DFT results

Within LDA (VWN), cubic strontium stannate (Pm-3m) (-1.5% biaxial strain in the (111) plane) (remark: doubtful) is found to have a reciprocal of the direction-averaged inverse hole effective mass of 0.998 m_e.
SnRuSe (P2_1/c) was studied in r²SCAN, where its formation energy from the elements equals -0.3 eV per atom.
PtGa3 (Cmcm) was studied in r²SCAN, where its Pt 5d contribution to N(EF) in states per eV per Pt atom equals 0.13, its Ga 4s contribution to N(EF) in states per eV per Ga atom equals 0.056 and its Ga 4p contribution to N(EF) in states per eV per Ga atom equals 0.20.
Within r2SCAN+rVV10, In (001) (I4/mmm)/LaS (100) (Fm-3m) is found to have a W_sep of 1.15 J/m2, a shortest interatomic distance across the interface of 3.38 Å and a contact potential difference (CPD) of 2.07 eV.
Zn3NF3 (Pm-3m) was studied in TPSSh, where its calculated band gap equals 2.2 eV.
La2PdZn3Ge4 (P-4m2) was studied in r²SCAN, where its optical dielectric constant (real part, 633 nm) equals -2.7 and its imaginary dielectric function ε2(633 nm) equals 25.
Within r²SCAN, Ta3V3C (Fd-3m) is found to have a ħω_p of 1.79 eV, a √⟨v_F²⟩ of 1.39 ×10⁵ m/s and a product of electrical resistivity ρ and carrier mean free path λ of 24.1 ×10⁻¹⁶ Ω m².
Within r²SCAN, In6GaSn5 (Immm) is found to have an ε″ (interband, 3 eV) of 7.6 and an ε″ (interband, 5 eV) of 1.7.
La2TeSO2 (Aem2) (2 + 2 superlattice) was studied in r²SCAN, where its formation energy from the elements equals -2.8 eV per atom.
HgZn4S3Se2 (Imm2) was studied in PBEsol, where its formation energy from the elements equals -0.6 eV per atom.
La4Cu5Sb8 (P4mm) was studied in r²SCAN, where its unscreened plasma energy of the conduction electrons equals 4.42 eV, its lowest bare plasma energy over all polarisations equals 0.53 eV, its ħω of the lowest plasmon equals 14.21 eV, its solar absorptance of an opaque sample equals 47 %, its daylight transmittance of a 10 nm film equals 23 % and its width of the hyperbolic region equals 0.66 eV.
In5Ga3As4Sb4 (P1) was studied in r²SCAN, where its length of lattice vector a equals 4.355 Å, its unit-cell edge length b equals 7.577 Å and its lattice constant c equals 14.94 Å.
Within HSE06, O substituting for As (O_As) in ZnGa2SiAs4 (I-42m) is found to have a (+/−) transition level above the valence band of 0.90 eV and a (+/−) transition level below the conduction band of 0.77 eV.
YCuSnSe2S (Cc) (+2.4% biaxial strain in the (100) plane) was studied in r²SCAN, where its first-shell Cu bond distance (max.) equals 2.585 Å and its ε⊥ (normal to the (100) plane) equals -1.053 %.
Within GW (G₀W₀@r2SCAN), K3In2Br5 (I4/mmm) (-3.6% biaxial strain in the (100) plane) is found to have a calculated lowest direct bandgap of 2.799 eV.
Within HSE06, Cs4RhO4 (I4/m) is found to have a calculated band gap of 2.5 eV.
Within rev-vdW-DF2, NaS2TaO7 (Cmcm) is found to have a formation energy from the elements of -2.0 eV per atom.
Within r2SCAN+rVV10, AlTaS4 (P2/m) is found to have a stiffness matrix element C46 of -1.8 GPa.
Within r²SCAN, Ru7IrO16 (Immm) is found to have a phonon free energy Fph(50 K) of 77 meV/atom, a phonon free energy Fph(100 K) of 77 meV/atom, a phonon free energy Fph(200 K) of 71 meV/atom, a phonon free energy Fph(298 K) of 59 meV/atom, a phonon free energy Fph(600 K) of -12 meV/atom and a phonon free energy Fph(1000 K) of -161 meV/atom.
Nb2Se9 (P-1) was studied in r²SCAN, where its VBM shift per unit temperature at 300 K excluding lattice expansion equals 0.55 meV/K, its ZPR_v at fixed lattice constants equals 75 meV and its VBM renormalization at 300 K without thermal expansion equals 193 meV.
CuSiO3·H2O (R-3) was studied in r²SCAN, where its splitting between the top valence band and the next same-spin band equals 0.00 eV.
Li6TaBiO8 (Fmm2) was studied in r²SCAN, where its electron effective mass m* equals 1.08 m_e.
Pd2HfIn (Fm-3m) was studied in r²SCAN, where its modulus of rigidity equals 38.4 GPa, its Young modulus equals 107 GPa, its Poisson's ratio ν equals 0.39, its mass density equals 12 g/cm3, its bulk modulus −V(∂P/∂V) equals 160 GPa and its elastic anisotropy (universal index) equals 3.1.
Ag2CuCoO4 (P2/m) (temperature: 300) was studied in Boltzmann equation in PET-OMat, on a structure that the potential relaxed and DFT didn't, where its avg. phonon linewidth/frequency (300 K, BTE, ML potential) equals 0.96 %, its wave-like tunneling fraction of κL at 300 K from the Boltzmann transport equation with a machine learning potential equals 0.93 %, its fraction of the scattering of heat-carrying phonons arising from four-phonon (4ph) processes at 300 K in a Boltzmann transport calculation with a machine learning interatomic potential (MLIP) equals 11.9 % and its cutoff MFP giving half of the total lattice thermal conductivity at 300 K by the BTE with a machine-learned force field equals 39.2 nm.
BaMg6In6 (Immm) was studied in r²SCAN, where its Vzz at the Ba nucleus equals -2.57 ×10²¹ V/m², its EFG asymmetry parameter η at the Ba site equals 0.43, its magnitude of CQ(Ba) equals 14.7 MHz and its highest nuclear quadrupole resonance frequency of barium equals 7.57 MHz.
Within r2SCAN with HSE06 band edges, N substituting for O (N_O) in magnesium selenate (Cmcm) (site 8g at 0.25 0.47 0.25) (remark: further charges may be stable) is found to have a zero-phonon energy for hole capture at a centre of charge -1 of 2.92 eV, a lattice reorganization energy λ (h⁺ capture, initial q = -1) of 1.15 eV, an avg. phonon energy (h⁺ capture at q = -1) of 71 meV, a Huang–Rhys factor S (lower bound, hole capture, q = -1) of 16.3, a crossing-point barrier for nonradiative multiphonon hole capture by the center in charge state -1 of 0.68 eV and an emission peak energy for radiative hole capture in charge state -1 of 1.76 eV.
Within r²SCAN, VMo8 (I4/mmm) is found to have an absorption cross section per unit volume of a small sphere in water from 400 to 700 nm of 9.3 μm²/μm³ and an absorption cross section per unit volume of a small sphere in water from 700 to 1350 nm of 4.0 μm²/μm³.
La4RuCl5 (C2/m) was studied in r2SCAN+rVV10, where its nearest-neighbour bond length d(La–Ru) equals 2.55 Å and its nearest-neighbour bond length d(La–Cl) equals 2.88 Å.
Within optB88-vdW, Rh2CuAl2 (P3m1) is found to have an atomic volume of 15 Å^3/atom.
Within HSE06, Ca3HgO (Pm-3m) is found to have a formation energy from the elements of -1.4 eV per atom.
Within r²SCAN, Co2NiInC (P4/mmm) is found to have a magnitude of CQ(Ni) of 6.33 MHz, a highest nuclear quadrupole resonance frequency of nickel of 3.16 MHz, a Vzz at the In nucleus of -2.75 ×10²¹ V/m², an EFG asymmetry parameter η at the In site of 0.00, a magnitude of CQ(In) of 51.3 MHz and a highest nuclear quadrupole resonance frequency of indium of 8.55 MHz.
ScHfCuZn (P4mm) was studied in r²SCAN, where its R at λ = 450 nm equals 45 %, its R at λ = 550 nm equals 48 %, its R at λ = 633 nm equals 51 % and its R at λ = 650 nm equals 52 %.